SrAg2BiF8 (space group P-1)
functional: hybrid DFT (HSE06)
density of states within about 0.4 eV of the Fermi energy: 0.387 states/eV per atom

weberite-type La3TaO7
functional: N12-SX
calculated min. direct gap: 5.185 eV
measured: band gap 4.6 eV (orthorhombic weberite)